Calculated properties

Calculations on EuF2 (Fm-3m) with PBE+D3 yield a local spin moment on Eu of 6.74 Bohr magnetons.